Computed values

According to r2SCAN+rVV10 with HSE06 band edges, lanthanum antimonide (100)/cubic zirconia(111) (remark: this method failed a lab check: a barrier's change between two metals on one substrate) has an n-SBH of 0.88 eV and a p-SBH of 4.11 eV.
According to SevenNet-l3i5 (machine-learned potential), W2NbIr (P42/mmc) has a compression modulus of 282 GPa.
According to DFT-r2SCAN, Sr3YbRhO6 (R-3c) (at 300 K) has a lattice contribution to the thermal conductivity along a within one grain of size 100 nm of 3.0 W m⁻¹ K⁻¹, a single-grain lattice thermal conductivity κ_l (b axis, 100 nm grain) of 3.0 W m⁻¹ K⁻¹ and a κ_L along c in a single 100 nm grain of 5.3 W m⁻¹ K⁻¹.
At the r2SCAN+rVV10 level, AlLiPtTi (No. 216) shows a crystal density of 8.12 g/cm3, an E_compound − E_competing phases of -143 meV atom⁻¹ and an atomisation energy per atom of 5.01 eV per atom.
At the DFT-HSE06 level, the (010) surface of VMo2 (Cmcm) (6.5 Å film) (remark: doubtful: it includes the strain energy of another functional's geometry) shows a γ_surf of 3.4 J/m².
According to r2SCAN+U+rVV10, C2H20CuLi2N6O22P6 (P-1) has a width of the fully spin-polarized energy window below the VBM of 0.08 eV and an absolute difference between majority- and minority-spin CBM energies of 2.71 eV.
At the DFT-r2SCAN level, Mg2N6Ta2Ti (No. 12) shows an E_coh with spin-orbit coupling of 6.02 eV per atom.
According to DFT-r2SCAN, Cr3SSe3 (No. 8) (at 300 kelvin) has a frequency at 50% cumulative lattice thermal conductivity for 100 nm grains of 76 cm-1 and a frequency at 90% cumulative lattice thermal conductivity for 100 nm grains of 141 cm-1.
At the DFT-r2SCAN level, Cu4GaLa (No. 65) shows a computed band gap of 0.0 eV.
According to r2SCAN+rVV10 with HSE06 band edges, a copper aluminum diselenide (103)/copper indium sulfide (103) junction, lattice match 4 (remark: not checked against measurements) has a valence band step from CuInS2 to CuAlSe2 of 0.01 eV and a conduction band step from CuInS2 to CuAlSe2 of 1.13 eV.
At the DFT-HSE06 level, the (011) surface of Na2S2O6·2H2O (Pnma) (ending in H over O, from the bulk band edges) shows a surface ionization potential (IP) of 8.1 eV.
According to DFT-r2SCAN, C6CoCs2LiN6 (No. 225) (remark: has imaginary modes; without LO-TO splitting) has a maximum zone-center phonon frequency (no LO-TO splitting) of 2223 cm-1.
According to DFT-HSE06, the (010) Ca2MgSb2 surface (No. 36) (top layer Ca, then Sb, from the bulk band edges) has a surface ionization potential (IP) of 2.9 eV.
At the PET-OMat-S (machine-learned potential) level, AuPdZn (No. 8) ((001) plane strained biaxially by -2.25%, remaining dimensions unchanged) shows an elastic strain energy of 16.31 meV atom⁻¹ and an avg. in-plane stress (+ = tension) of -7.842 GPa.
At the DFT-r2SCAN level, BaGe2Pt2 (No. 12) shows an intensity reflection coefficient at 450 nm of 40 %, an intensity reflection coefficient at 550 nm of 49 %, an intensity reflection coefficient at 633 nm of 47 % and an intensity reflection coefficient at 650 nm of 47 %.
According to EV93, HgMgS4Zn2 (No. 121) has an electron effective mass m* of 0.25 m_0.